r2SCAN+rVV10 run on AgCuAl2S4 [I-42m, tetragonal] finished: me* = 0.25 m₀
r2SCAN with HSE06 band edges run on YGa2 on SiGe(110) (remark: this method failed its lab check) finished: electron barrier height = 0.61 eV, hole barrier height = 0.43 eV
r2SCAN+U run on MgNiGe2O6 [C2/c, monoclinic] finished: shear modulus = 71.2 GPa, elastic modulus (E) = 182 GPa, Poisson coefficient = 0.28, ρ_calc = 4.98 g cm⁻³, bulk modulus (K) = 135 GPa, elastic anisotropy index Aᵁ = 0.37
r²SCAN run on Ca3Er2UN6 [C2/m, monoclinic] finished: principal component of the electric field gradient at the uranium site = 18.0 ×10²¹ V/m², η of the EFG at U = 0.06
r²SCAN run on CoNb3S6 [P6322, hexagonal] finished: cobalt phonon band centre = 156 cm^-1, niobium phonon band centre = 207 cm^-1, sulfur phonon band centre = 302 cm^-1
r²SCAN run on Tb2MgNi2Cd2 [Cmmm], (151) surface, no spin finished: γ_surf = 1.09 J m⁻²
r2SCAN+rVV10 run on ordered TlBr0.4Cl0.6 [C2/m, monoclinic] finished: electron DOS mass mde = 0.37 m₀, effective density of states in the conduction band at 300 K = 5.6e+18 cm⁻³, gap to the next-higher conduction band = 1.20 eV, effective hole mass = 0.53 m₀, density of states effective mass of holes = 0.53 m₀, hole effective density of states (Nv) at 300 K = 9.6e+18 cm⁻³
CHGNet 0.3.0 (machine-learned potential) run on Mo4W5 [P-3m1], +3% shear strain between [1-100] and [0001] finished: lowest zone-centre optic mode frequency (negative when imaginary) = 63.44 cm^-1
r2SCAN+rVV10 and r2SCAN run on ordered ZnTe0.5Se0.5 [Cm, monoclinic] finished: C11 = 108 GPa, C12 = 31.4 GPa, C13 = 39.1 GPa, C22 = 103 GPa, C23 = 44.5 GPa, C33 = 93.8 GPa
r2SCAN+rVV10 run on Pm-3m TiTc(100) on I-4 ZnIn2Te4(100) finished: shortest film–substrate distance = 2.58 Å, dipole potential step across the interface = -1.47 eV
r²SCAN run on NbPd2 [I4/mmm, tetragonal] finished: lowest zone-centre optic mode frequency (negative when imaginary) = 140.5 cm^-1
r2SCAN+U run on cubic lanthanum titanium trioxide finished: net magnetization = 0.18 T; vs measured: LaTiO3 (phase not stated): saturation moment per atom 0.0014 μB (4.2 K, weak ferromagnet)
HSE run on Cs6VF12 [R-3, rhombohedral] finished: theoretical spin-resolved band gap (one channel) = 2.93 eV
r2SCAN+rVV10 run on LiTlI4 [I-4, tetragonal] finished: 6s orbital population per Tl atom (occupied states) = 1.3, thallium 6s band centre (filled states only, valence band top at zero) = -6.03 eV, 6p orbital population per Tl atom (occupied states) = 1.6, 5p orbital population per I atom (occupied states) = 5.3, iodine 5p band centre (filled states only, valence band top at zero) = -1.28 eV
r²SCAN run on Ba2BiRuO6 [P63/mmc, hexagonal] finished: me* = 8.80 m₀
r²SCAN run on Li2NpSnSe4 [P2/m] finished: magnetic moment per atom = 0.00 μB per atom